PO in Cmce by r²SCAN+rVV10 => conventional cell volume (16 atoms) 258.9 Å³